Calculated properties

Compound  Space group  Method  Result
YMn2GaZr2N6  Cm  r2SCAN meta-GGA  cell volume V 308.2 Å³; number of formula units Z 2; volume per atom 12.84 Å³
La2YNi4Ga2  C2/m  r2SCAN meta-GGA  cell volume V (Z = 2) 340.2 Å³
MnPdPt2Ni2  P2/m  DFT (PBEsol)  cell volume V (6 atoms) 78.58 Å³; volume per atom 13.10 Å³
ZrTe  P4/nmm  r²SCAN+rVV10  cell volume V 101.1 Å³; number of formula units Z 2
ordered Al0.5Ga0.5Te  Cm  HSE06+D3  cell volume V (24 atoms) 751.7 Å³; volume per atom 31.32 Å³
CdZn4S2Te3  Cm  DFT (PBEsol)  cell volume V 504.2 Å³; number of atoms in the cell 20
WRu2Os  Cmcm  r2SCAN meta-GGA  cell volume V (Z = 4) 226.9 Å³
In3AlP3As  Cm  PET-OMat-S (machine-learned potential)  cell volume V 408.9 Å³; number of formula units Z 2; volume per atom 25.56 Å³
Mn3Hg3S4Te2  P3m1  r2SCAN meta-GGA  cell volume V 323.5 Å³; number of atoms in the cell 12
Ga2AlAs3  I-4m2  AM05  cell volume V (Z = 2) 279.3 Å³
K4(CO3)2·3H2O  C2/c  r²SCANh  cell volume V (84 atoms) 985.3 Å³
Ag2I2Cl5  C2/m  r²SCAN+rVV10  cell volume V (Z = 2) 572.6 Å³
Pb3SiO8  Cmmm  SCAN+rVV10  cell volume V (Z = 2) 292.4 Å³
ordered Hf0.25Ti0.75O2  Immm  DFT (PBE)  cell volume V 268.4 Å³; number of atoms in the cell 24
Li2BaZnAs2  C2/m  DFT (PBE)  cell volume V (Z = 4) 533.3 Å³
CuGe4S2Se3  R3m  HSE06 hybrid DFT  cell volume V (hexagonal axes, 30 atoms) 660.1 Å³